Simulation summary

TcLiNaO4 [Cmcm, No. 63]
functional: r²SCAN
electron effective mass: 13.00 m_e

Mn2Fe3NbP6O24 [R3, No. 146]
functional: r²SCAN+U
electrons per atom (filled shells, P 3p): 1.0
band centre from the valence band top (filled shells, P 3p): -5.62 eV
electrons per atom (filled shells, O 2p): 5.1
band centre from the valence band top (filled shells, O 2p): -3.44 eV

Al5As3S3 [Cm, No. 8]
functional: r²SCAN+rVV10
density: 3.05 g/cm³
energy above competing phases: 55 meV/atom
cohesive energy: 4.23 eV/atom

AlMoZr [Amm2, No. 38]
functional: r²SCAN
formation energy: -0.37 eV/atom

Hg3GeO4 [P1, No. 1]
functional: rVV10
bulk modulus: 39 GPa

AgMgY4 [P4/mmm, No. 123]
functional: MACE-MPA-0 (machine-learned potential)
elastic constant C44: 31.76 GPa
Poisson's ratio (Hill average): 0.285
longitudinal speed of sound in a polycrystal: 3.752 km/s
transverse speed of sound in a polycrystal: 2.057 km/s
elastic Debye temperature: 223.6 K

Zr3Te4S2 [P3m1]
functional: r²SCAN+rVV10
width of hyperbolic range: 0.00 eV
mean interband ε2 from 800 to 2500 nm: 11

AuAgPd2 [P4/mmm, No. 123]
functional: r²SCAN
mean Bader basin volume (Pd): 15.7 Å³
mean Bader basin volume (Ag): 14.9 Å³
mean Bader basin volume (Au): 17.9 Å³

Ge3AsP2 [C2/m, No. 12], conduction-band electrons
functional: r²SCAN + spin-orbit coupling
remark: The undoped crystal's own electrons and holes change the coefficient by 10 μV/K or more up to 10¹⁹ per cm³ at 900 K, and the second set's often at heavier doping and lower temperature too. Those values hang on the gap, and on giving electrons and holes the same relaxation time. r2SCAN usually makes a gap too narrow. HSE06 gives these bands a gap of 1.07 eV
Seebeck coefficient at 300 K (doping 1e+18 per cm³): -470 μV/K
Seebeck coefficient at 300 K (doping 1e+19 per cm³): -278 μV/K
Seebeck coefficient at 300 K (doping 1e+20 per cm³): -135 μV/K
Seebeck coefficient at 300 K (doping 1e+21 per cm³): -68 μV/K

Zr5Mo [C2/m], (30-1) surface
functional: r²SCAN
surface energy: 1.76 J/m2

SmBO3 (samarium borate) [P-1, No. 2], N incorporated on the O sublattice, site multiplicity 2, Wyckoff letter i, coordinates 0.38, 0.83, 0.8
functional: r²SCAN with HSE06 band edges
zero phonon line (electron capture at charge 0): 4.56 eV
relaxation energy (electron capture at charge 0): 1.27 eV
mean phonon energy (electron capture at charge 0): 73 meV
lower bound on the Huang Rhys factor (electron capture at charge 0): 17.3
classical barrier to nonradiative capture (electron capture at charge 0): 2.12 eV
emission peak if radiative (electron capture at charge 0): 3.29 eV

TlSrSCl [R3m]
functional: RS-DDH
theoretical band gap: 4.00 eV

AuIrBa6 [C2/m, No. 12]
functional: r²SCAN+rVV10
mean Bader basin volume (Ba): 50.7 Å³
mean Bader basin volume (Ir): 45.5 Å³
mean Bader basin volume (Au): 49.2 Å³

AlPt5Sc [P4/mmm, No. 123]
functional: r²SCAN
electrons per atom (filled shells, Sc 3d): 1.8
band centre from the Fermi level (filled shells, Sc 3d): -2.81 eV
electrons per atom (filled shells, Pt 5d): 9.0
band centre from the Fermi level (filled shells, Pt 5d): -3.06 eV
electrons per atom (filled shells, Al 3p): 2.3
band centre from the Fermi level (filled shells, Al 3p): -3.76 eV

Ba2Sb2S5 [Ima2, No. 46]
functional: r²SCAN+rVV10
energy above hull: 104 meV/atom
cohesive energy: 4.07 eV/atom
density: 4.20 g/cm³
formation energy with spin-orbit coupling: -1.245 eV/atom

NiP on ZnO(000-1)
functional: r²SCAN
interface energy: 1.25 J/m²

InAlP2Se8 [P222]
functional: r²SCAN+rVV10
energy above hull: 81 meV/atom
cohesive energy: 3.27 eV/atom
density: 3.86 g/cm³

P-4m2 InGaAs2(001) [zincblende (100)]/F-43m CdS(100) stack, lattice match 2
functional: r²SCAN+rVV10
shortest distance across: 2.57 Å

CaMnBi2 [P4/nmm], (102) surface, ending in MnBi over Ca
functional: r²SCAN+rVV10
moment within spheres of topmost atoms (Mn): 4.29 μB

Zn2MgTeO6 [C2/c, No. 15], conduction-band electrons
functional: r²SCAN + spin-orbit coupling
Seebeck coefficient at 300 K (doping 1e+18 per cm³): -347 μV/K
Seebeck coefficient at 300 K (doping 1e+19 per cm³): -163 μV/K
Seebeck coefficient at 300 K (doping 1e+20 per cm³): -46 μV/K

CuPdTi2 [P4/mmm, No. 123]
functional: MACE-MPA-0 (machine-learned potential)
remark: doubtful: it relaxed to a cell whose proportions differ from the given one's by over 8%; without LO-TO splitting
highest zone-center phonon: 239 cm-1

Pna21 BeSiN2(100)/Fm-3m Mg2Sn(111) stack
functional: r²SCAN+rVV10
work of separation: 1.59 J/m²
shortest distance across: 2.02 Å
interface dipole: 1.28 eV

Rh7La2 [R-3m, No. 166]
functional: r²SCAN
electrons per atom (filled shells, La 5d): 2.1
band centre from the Fermi level (filled shells, La 5d): -2.52 eV
electrons per atom (filled shells, La 4f): 0.2
band centre from the Fermi level (filled shells, La 4f): -1.69 eV
electrons per atom (filled shells, Rh 4d): 8.2
band centre from the Fermi level (filled shells, Rh 4d): -2.44 eV

wurtzite gallium(III) nitride [P63mc, No. 186], C–Si defect pair (C(N)–Si(Ga))
functional: HSE06
transition level above valence band (+1/0): 0.21 eV
transition level below conduction band (+1/0): 2.98 eV

GaTi8Si2 [C2/m, No. 12]
functional: r²SCAN
resistivity times mean free path along worst axis: 56.8 ×10⁻¹⁶ Ω m²

AgNiSr2As2 [P-6m2, No. 187]
functional: r²SCAN + spin-orbit coupling
orbital moments (spins along c, Ni): 0.029 μB
orbital moments (spins along a, Ni): 0.024 μB

WS2O [P6/mmm]
functional: HSE06
density of states within about 0.4 eV of the Fermi level: 0.254 states/eV per atom
shear modulus (Hill average): 71.61 GPa
Young's modulus (Hill average): 176.9 GPa
elastic constant C11: 210.6 GPa
elastic constant C12: 50.89 GPa
elastic constant C13: 20.72 GPa

Cr3(PO4)2 [P-1]
functional: r²SCAN+U
volume: 11.9 Å³/atom

Ga3La2 [Cmcm, No. 63]
functional: r²SCAN
elastic constant (C11): 99.4 GPa
elastic constant (C12): 31.2 GPa
elastic constant (C13): 29.9 GPa
elastic constant (C22): 118 GPa
elastic constant (C23): 29.5 GPa
elastic constant (C33): 138 GPa

Hf3SiO8 [I-42m, No. 121], Nb incorporated on the Hf sublattice, Wyck. 4d, x/a = 0, y/b = 0.5, z/c = 0.25
functional: DD-RSH-CAM
remark: further charges may be stable
transition level above valence band (+1/0): 4.22 eV
transition level below conduction band (+1/0): 3.29 eV
transition level above valence band (0/-1): 4.96 eV
transition level below conduction band (0/-1): 2.56 eV
transition level above valence band (-1/-3): 6.85 eV
transition level below conduction band (-1/-3): 0.66 eV

HgZn2Te3 [P1, No. 1], under uniaxial strain of -1.2% in the [001] direction
functional: r²SCANh
theoretical band gap: 0.98 eV

SnI2 (tin diiodide) [C2/m, No. 12], conduction-band electrons
functional: r²SCAN + spin-orbit coupling
highest power factor over relaxation time (with a coefficient of at least 100 microvolt per K, 300 K): 4.4 ×10¹⁰ W/(m K² s)